Within r2SCAN, orthorhombic MnLa2N3 (Immm) is found to have an electron mass parallel to the c-axis of 0.63 m_e, an electron effective mass along the a axis of 0.76 m_e and an electron effective mass along the b axis of 3.3 m_e.
Within r2SCAN+U, Cs2MnO4 (Cc) is found to have a me* (9° from a*) of 4.9 m_e and an electron effective mass at 9° from the c axis of 36 m_e.